PtCoMnTi [F-43m, No. 216] | r2SCAN | atomic volume 14.2 Å³/atom
amorphous ZnSnOx (Zn:Sn = 76:24) | r2SCAN+rVV10 (remark: a learned potential made the glass) | gravimetric density 5.996 g/cm³ | Young's modulus 105.557 GPa | average cation coordination number 4.628 | mean bond distance 2.013 Å | energy of formation -1.623 eV per atom
InCu4Ca [F-43m, No. 216], -1.5% uniaxial strain along [001] | HSE03 | electronic DOS in a window of about ±0.2 eV centered on the Fermi energy 0.409 states/eV per atom | energy difference ΔE with respect to the unstrained lattice 0.906 meV/atom | uniaxial stress σ (positive in tension) -1.212 GPa
Sm8Si4O14Te5Se [I4_1/amd, No. 141] | r2SCANh (remark: 4f moments left out) | net magnetic moment μ 0.00 μ_B/atom
Ag2IrGa [P4/nmm] | r2SCAN | volumetric mass density 12.43 g/cm³ | energy above the convex hull of competing phases 143 meV/atom | cohesive energy (E_coh) 4.00 eV per atom | DOS at the Fermi level 0.26 per eV per atom
AlZn3Zr4 [P4/mmm, No. 123] | r2SCAN | principal component of the electric field gradient at the aluminum site -2.29 ×10²¹ V/m² | quadrupole asymmetry parameter for aluminum 0.00 | abs(CQ) for Al 8.12 MHz | Al NQR frequency ν_NQR (highest line) 2.44 MHz
CsRb2MoF6 [P21/c] | r2SCAN+U | electron band mass 0.52 m_0
ZnSnAs2(100) with a Ge(100) overlayer, lattice match 3 | r2SCAN+rVV10 with dielectric-dependent hybrid r2SCAN band edges (remark: this method missed its lab check) | Ev(Ge) - Ev(ZnSnAs2) 0.18 eV | Ec(Ge) - Ec(ZnSnAs2) 0.17 eV
AuSe3 [P-1, No. 2] | optB86b-vdW | formation enthalpy 0.00 eV per atom
Sr4Te3 [R-3m, No. 166] | r2SCAN | atomic volume 41.5 Å³/atom
NH6PO4 [I-42d], holes | HSE06 + spin-orbit coupling (remark: The holes are so heavy that they may hop rather than move in bands, which the calculation assumes) | thermoelectric power (TEP) at 900 K with doping of 1e+18 per cubic centimetre 878 μV/K | thermoelectric power (TEP) at 900 K with doping of 1e+19 per cubic centimetre 679 μV/K | thermoelectric power (TEP) at 900 K with doping of 1e+20 per cubic centimetre 481 μV/K | thermoelectric power (TEP) at 900 K with doping of 1e+21 per cubic centimetre 281 μV/K
SnRu5Zr4 [P4/mmm, No. 123] | r2SCAN | real part of the dielectric constant at a wavelength of 633 nm 8.3 | imaginary permittivity ε″ at 633 nm 21
Cr2TaB6 [P6/mmm, No. 191] | r2SCAN | electronic DOS at the Fermi energy 0.23 per eV per atom
ThMgSe3 [Cmcm, No. 63] | r2SCAN + spin-orbit coupling | spin-splitting energy ΔE (VB) 0.00 meV | α (VB spin splitting) 0.00 eV Å | conduction band spin-splitting energy 0.00 meV | conduction-band spin-splitting coefficient α 0.00 eV Å
rhombohedral Po | r2SCAN+rVV10 | electronic DOS at the Fermi energy 0.56 per eV per atom
PdLa2Ge [Amm2, No. 38] | r2SCAN | principal component of the electric field gradient at the palladium site 13.3 ×10²¹ V/m² | quadrupole asymmetry parameter for palladium 0.12 | abs(CQ) for Pd 212 MHz | Pd NQR frequency ν_NQR (highest line) 63.4 MHz | principal component of the electric field gradient at the germanium site -5.03 ×10²¹ V/m² | quadrupole asymmetry parameter for germanium 0.72
PmRhTeO6 [P-31c] | r2SCAN | per-atom electron population of the occupied Pm(5d) states 1.1 | normalized first moment of the occupied Pm 5d projected density of states about the VBM -4.33 eV | per-atom electron population of the occupied Rh(4d) states 7.3 | normalized first moment of the occupied Rh 4d projected density of states about the VBM -2.02 eV | per-atom electron population of the occupied Te(5s) states 0.8 | normalized first moment of the occupied Te 5s projected density of states about the VBM -10.37 eV
YSc2Zr2N5 [R-3m] | r2SCAN | formation enthalpy -2.05 eV per atom
Sn3As2Te2S4 [R-3m, No. 166] | r2SCAN+rVV10 | shear elastic modulus 26.4 GPa | Young's modulus 66.0 GPa | Poisson ratio 0.25 | volumetric mass density 5.42 g/cm³ | bulk modulus B 41.8 GPa | universal anisotropy index (5G_V/GR + KV/KR − 6) 1.2
InCuAg [I4mm, No. 107] | WC | formation enthalpy 0.05 eV per atom
P63/mmc Zr3Al3C5(0001) on F-43m BAs(110), fit 3 | r2SCAN+rVV10 | shortest interatomic distance across the interface 2.13 Å | interface dipole Δ -2.41 eV
C54 TiGe2 [Fddd, No. 70], Pt at infinite dilution | r2SCAN (remark: it replaces Ge; with a chemical potential of 0.0 eV for the replaced atom) | solution energy relative to the elemental solute 0.05 eV
Mg2MnVO6 [P1] | r2SCAN+U | atomic volume 9.9 Å³/atom
ordered Ba0.5Sr0.5HCl [P4mm, No. 99] | r2SCAN | mh* (ab plane) 10 m_0 | m*h,∥c 3.0 m_0